Calculated properties

1. dolomite (C$_{2}$CaMgO$_{6}$): DFT (PBEsol) unit cell volume (hexagonal axes) 318.9 Å³, number of atoms in the cell 30
2. AlAs$_{4}$B$_{4}$Sb [Cm, monoclinic]: DFT (PBE) unit cell volume (Z = 2) 331.4 Å³
3. GdTiNbO6 [Pna21]: DFT (r2SCAN) cell volume (Z = 4) 430.9 Å³
4. Ga3Al2Bi4Sb [P1]: r2SCAN+D4 volume of the unit cell 311.0 Å³, number of formula units Z 1